{"compound": "FePt2", "space_group": "C2/m", "method": "r2SCAN meta-GGA", "distance to the convex hull [meV/atom]": 43, "E_coh per atom [eV per atom]": 5.61, "electronic DOS g(E_F) [per eV per atom]": 0.49, "unenhanced Sommerfeld coefficient γ [mJ/(mol K²)]": 3.48, "mass per unit volume [g/cm3]": 16.97, "ΔH_f (incl. SOC) [eV per atom]": -0.246}
{"compound": "trigonal rubidium silver mercury chloride (Rb3Ag2HgCl9)", "space_group": "#164", "method": "r2SCAN+rVV10", "distance to the convex hull [meV/atom]": 20, "E_coh per atom [eV per atom]": 2.81, "electronic DOS g(E_F) [per eV per atom]": 0.21, "unenhanced Sommerfeld coefficient γ [mJ/(mol K²)]": 7.5, "mass per unit volume [g/cm3]": 4.11, "ΔH_f (incl. SOC) [eV per atom]": -1.382}
{"compound": "monoclinic lanthanum iron carbide (La7Fe4C9)", "space_group": "#12", "method": "r2SCAN meta-GGA", "distance to the convex hull [meV/atom]": 0.0, "E_coh per atom [eV per atom]": 5.99, "electronic DOS g(E_F) [per eV per atom]": 0.22, "unenhanced Sommerfeld coefficient γ [mJ/(mol K²)]": 10.6, "mass per unit volume [g/cm3]": 6.34}
{"compound": "orthorhombic scandium chromium carbide (ScCr2C2)", "space_group": "#70", "method": "r2SCAN meta-GGA", "distance to the convex hull [meV/atom]": 73, "E_coh per atom [eV per atom]": 5.48, "electronic DOS g(E_F) [per eV per atom]": 0.40, "unenhanced Sommerfeld coefficient γ [mJ/(mol K²)]": 4.75, "mass per unit volume [g/cm3]": 5.16}
{"compound": "Ca2PdCuSb2", "space_group": "P-6m2", "method": "r2SCAN meta-GGA", "distance to the convex hull [meV/atom]": 29, "E_coh per atom [eV per atom]": 3.75, "electronic DOS g(E_F) [per eV per atom]": 0.28, "unenhanced Sommerfeld coefficient γ [mJ/(mol K²)]": 3.96, "mass per unit volume [g/cm3]": 5.63, "ΔH_f (incl. SOC) [eV per atom]": -0.871}
{"compound": "YPtAs", "space_group": "P63/mmc", "method": "r2SCAN meta-GGA", "distance to the convex hull [meV/atom]": 0.0, "E_coh per atom [eV per atom]": 5.60, "electronic DOS g(E_F) [per eV per atom]": 0.23, "unenhanced Sommerfeld coefficient γ [mJ/(mol K²)]": 1.65, "mass per unit volume [g/cm3]": 9.84, "ΔH_f (incl. SOC) [eV per atom]": -1.361}
{"compound": "orthorhombic yttrium cobalt silicide (Y2Co3Si5)", "space_group": "#72", "method": "r2SCAN meta-GGA", "distance to the convex hull [meV/atom]": 0.0, "E_coh per atom [eV per atom]": 5.28, "electronic DOS g(E_F) [per eV per atom]": 0.46, "unenhanced Sommerfeld coefficient γ [mJ/(mol K²)]": 10.8, "mass per unit volume [g/cm3]": 5.60}
{"compound": "ZrPd2Si2", "space_group": "I4/mmm", "method": "r2SCAN meta-GGA", "distance to the convex hull [meV/atom]": 15, "E_coh per atom [eV per atom]": 5.46, "electronic DOS g(E_F) [per eV per atom]": 0.46, "unenhanced Sommerfeld coefficient γ [mJ/(mol K²)]": 5.40, "mass per unit volume [g/cm3]": 7.57}
{"compound": "Pt4Cu2In2B", "space_group": "I4/mmm", "method": "r2SCAN meta-GGA", "distance to the convex hull [meV/atom]": 58, "E_coh per atom [eV per atom]": 4.97, "electronic DOS g(E_F) [per eV per atom]": 0.40, "unenhanced Sommerfeld coefficient γ [mJ/(mol K²)]": 8.37, "mass per unit volume [g/cm3]": 14.31, "ΔH_f (incl. SOC) [eV per atom]": -0.335}
{"compound": "Sc3Cu4Ge2", "space_group": "P-62m", "method": "r2SCAN meta-GGA", "distance to the convex hull [meV/atom]": 4, "E_coh per atom [eV per atom]": 4.50, "electronic DOS g(E_F) [per eV per atom]": 0.47, "unenhanced Sommerfeld coefficient γ [mJ/(mol K²)]": 9.99, "mass per unit volume [g/cm3]": 6.23}
{"compound": "tetragonal Mg-Nb-Pd compound MgNbPd6", "space_group": "#123", "method": "r2SCAN meta-GGA", "distance to the convex hull [meV/atom]": 0.0, "E_coh per atom [eV per atom]": 4.61, "electronic DOS g(E_F) [per eV per atom]": 0.36, "unenhanced Sommerfeld coefficient γ [mJ/(mol K²)]": 6.80, "mass per unit volume [g/cm3]": 10.31}
{"compound": "VSe2", "space_group": "P21/m", "method": "r2SCAN+rVV10", "distance to the convex hull [meV/atom]": 12, "E_coh per atom [eV per atom]": 4.29, "electronic DOS g(E_F) [per eV per atom]": 0.28, "unenhanced Sommerfeld coefficient γ [mJ/(mol K²)]": 2.01, "mass per unit volume [g/cm3]": 5.57}
{"compound": "monoclinic Mg-In compound Mg7In5", "space_group": "#12", "method": "r2SCAN meta-GGA", "distance to the convex hull [meV/atom]": 46, "E_coh per atom [eV per atom]": 2.08, "electronic DOS g(E_F) [per eV per atom]": 0.38, "unenhanced Sommerfeld coefficient γ [mJ/(mol K²)]": 10.8, "mass per unit volume [g/cm3]": 4.46}
{"compound": "HfTa2Mn9", "space_group": "R-3m", "method": "r2SCAN meta-GGA", "distance to the convex hull [meV/atom]": 79, "E_coh per atom [eV per atom]": 4.29, "electronic DOS g(E_F) [per eV per atom]": 0.65, "unenhanced Sommerfeld coefficient γ [mJ/(mol K²)]": 18.4, "mass per unit volume [g/cm3]": 9.90, "ΔH_f (incl. SOC) [eV per atom]": -0.015}
{"compound": "tetragonal Ba-Ag-Au-Ga compound Ba2Ag4AuGa3", "space_group": "#115", "method": "r2SCAN meta-GGA", "distance to the convex hull [meV/atom]": 84, "E_coh per atom [eV per atom]": 3.06, "electronic DOS g(E_F) [per eV per atom]": 0.56, "unenhanced Sommerfeld coefficient γ [mJ/(mol K²)]": 13.3, "mass per unit volume [g/cm3]": 7.77, "ΔH_f (incl. SOC) [eV per atom]": -0.314}
{"compound": "tetragonal Ta-Ni-Ru compound TaNi2Ru", "space_group": "#139", "method": "r2SCAN meta-GGA", "distance to the convex hull [meV/atom]": 50, "E_coh per atom [eV per atom]": 6.16, "electronic DOS g(E_F) [per eV per atom]": 0.41, "unenhanced Sommerfeld coefficient γ [mJ/(mol K²)]": 3.92, "mass per unit volume [g/cm3]": 12.8, "ΔH_f (incl. SOC) [eV per atom]": -0.275}
{"compound": "tetragonal ruthenium silicide (Ru3Si)", "space_group": "#123", "method": "r2SCAN meta-GGA", "distance to the convex hull [meV/atom]": 76, "E_coh per atom [eV per atom]": 6.14, "electronic DOS g(E_F) [per eV per atom]": 0.61, "unenhanced Sommerfeld coefficient γ [mJ/(mol K²)]": 5.72, "mass per unit volume [g/cm3]": 10.59}
{"compound": "orthorhombic Ti-Ir compound TiIr", "space_group": "#63", "method": "r2SCAN meta-GGA", "distance to the convex hull [meV/atom]": 0.0, "E_coh per atom [eV per atom]": 6.86, "electronic DOS g(E_F) [per eV per atom]": 0.73, "unenhanced Sommerfeld coefficient γ [mJ/(mol K²)]": 3.46, "mass per unit volume [g/cm3]": 13.41, "ΔH_f (incl. SOC) [eV per atom]": -0.947}
{"compound": "hexagonal lanthanum iridium germanide (LaIr6Ge4)", "space_group": "#187", "method": "r2SCAN meta-GGA", "distance to the convex hull [meV/atom]": 0.0, "E_coh per atom [eV per atom]": 6.19, "electronic DOS g(E_F) [per eV per atom]": 0.32, "unenhanced Sommerfeld coefficient γ [mJ/(mol K²)]": 8.2, "mass per unit volume [g/cm3]": 14.94, "ΔH_f (incl. SOC) [eV per atom]": -0.512}
{"compound": "orthorhombic Rh-Cu-Zn compound RhCu5Zn2", "space_group": "#55", "method": "r2SCAN meta-GGA", "distance to the convex hull [meV/atom]": 44, "E_coh per atom [eV per atom]": 3.62, "electronic DOS g(E_F) [per eV per atom]": 0.30, "unenhanced Sommerfeld coefficient γ [mJ/(mol K²)]": 5.60, "mass per unit volume [g/cm3]": 9.37}
{"compound": "Y2Pt9Al16", "space_group": "Immm", "method": "r2SCAN meta-GGA", "distance to the convex hull [meV/atom]": 12, "E_coh per atom [eV per atom]": 5.39, "electronic DOS g(E_F) [per eV per atom]": 0.23, "unenhanced Sommerfeld coefficient γ [mJ/(mol K²)]": 14.9, "mass per unit volume [g/cm3]": 8.79, "ΔH_f (incl. SOC) [eV per atom]": -1.049}
{"compound": "orthorhombic Ca-Ir-Pd-Zn compound Ca2IrPdZn", "space_group": "#44", "method": "r2SCAN meta-GGA", "distance to the convex hull [meV/atom]": 19, "E_coh per atom [eV per atom]": 3.96, "electronic DOS g(E_F) [per eV per atom]": 0.35, "unenhanced Sommerfeld coefficient γ [mJ/(mol K²)]": 4.10, "mass per unit volume [g/cm3]": 7.17, "ΔH_f (incl. SOC) [eV per atom]": -0.578}
{"compound": "tetragonal CuGe2Se4", "space_group": "#111", "method": "r2SCAN+rVV10", "distance to the convex hull [meV/atom]": 88, "E_coh per atom [eV per atom]": 3.50, "electronic DOS g(E_F) [per eV per atom]": 0.34, "unenhanced Sommerfeld coefficient γ [mJ/(mol K²)]": 5.60, "mass per unit volume [g/cm3]": 5.22}
{"compound": "tetragonal Pd-Sn compound Pd5Sn7", "space_group": "#107", "method": "r2SCAN meta-GGA", "distance to the convex hull [meV/atom]": 47, "E_coh per atom [eV per atom]": 3.98, "electronic DOS g(E_F) [per eV per atom]": 0.32, "unenhanced Sommerfeld coefficient γ [mJ/(mol K²)]": 9.1, "mass per unit volume [g/cm3]": 8.95, "ΔH_f (incl. SOC) [eV per atom]": -0.367}
{"compound": "orthorhombic Ca-La-Ni-Rh compound CaLaNiRh", "space_group": "#38", "method": "r2SCAN meta-GGA", "distance to the convex hull [meV/atom]": 63, "E_coh per atom [eV per atom]": 4.43, "electronic DOS g(E_F) [per eV per atom]": 0.26, "unenhanced Sommerfeld coefficient γ [mJ/(mol K²)]": 2.44, "mass per unit volume [g/cm3]": 6.24}
{"compound": "orthorhombic Y-Au-Ga compound Y2Au8Ga", "space_group": "#71", "method": "r2SCAN meta-GGA", "distance to the convex hull [meV/atom]": 47, "E_coh per atom [eV per atom]": 4.05, "electronic DOS g(E_F) [per eV per atom]": 0.33, "unenhanced Sommerfeld coefficient γ [mJ/(mol K²)]": 8.7, "mass per unit volume [g/cm3]": 14.05, "ΔH_f (incl. SOC) [eV per atom]": -0.553}
{"compound": "tetragonal Sc-Mg-Fe compound Sc4Mg3Fe", "space_group": "#123", "method": "r2SCAN meta-GGA", "distance to the convex hull [meV/atom]": 37, "E_coh per atom [eV per atom]": 3.26, "electronic DOS g(E_F) [per eV per atom]": 0.76, "unenhanced Sommerfeld coefficient γ [mJ/(mol K²)]": 14.40, "mass per unit volume [g/cm3]": 2.95}
{"compound": "ScNiIrSi2", "space_group": "I-4m2", "method": "r2SCAN meta-GGA", "distance to the convex hull [meV/atom]": 33, "E_coh per atom [eV per atom]": 5.94, "electronic DOS g(E_F) [per eV per atom]": 0.45, "unenhanced Sommerfeld coefficient γ [mJ/(mol K²)]": 5.25, "mass per unit volume [g/cm3]": 7.96, "ΔH_f (incl. SOC) [eV per atom]": -0.902}
{"compound": "orthorhombic Sc4C2As", "space_group": "#63", "method": "r2SCAN meta-GGA", "distance to the convex hull [meV/atom]": 0.0, "E_coh per atom [eV per atom]": 5.83, "electronic DOS g(E_F) [per eV per atom]": 0.17, "unenhanced Sommerfeld coefficient γ [mJ/(mol K²)]": 2.73, "mass per unit volume [g/cm3]": 4.10}
{"compound": "tetragonal Ba-Cu-Al compound BaCuAl", "space_group": "#129", "method": "r2SCAN+rVV10", "distance to the convex hull [meV/atom]": 56, "E_coh per atom [eV per atom]": 3.55, "electronic DOS g(E_F) [per eV per atom]": 0.59, "unenhanced Sommerfeld coefficient γ [mJ/(mol K²)]": 4.17, "mass per unit volume [g/cm3]": 4.39}
{"compound": "tetragonal Mg-Ag-Zn compound Mg3Ag4Zn4", "space_group": "#139", "method": "r2SCAN meta-GGA", "distance to the convex hull [meV/atom]": 42, "E_coh per atom [eV per atom]": 2.15, "electronic DOS g(E_F) [per eV per atom]": 0.24, "unenhanced Sommerfeld coefficient γ [mJ/(mol K²)]": 6.3, "mass per unit volume [g/cm3]": 6.99}
{"compound": "cubic V-Cr-Mn-Ru compound VCrMnRu", "space_group": "#216", "method": "r2SCAN meta-GGA", "distance to the convex hull [meV/atom]": 10, "E_coh per atom [eV per atom]": 4.63, "electronic DOS g(E_F) [per eV per atom]": 0.20, "unenhanced Sommerfeld coefficient γ [mJ/(mol K²)]": 1.88, "mass per unit volume [g/cm3]": 7.98}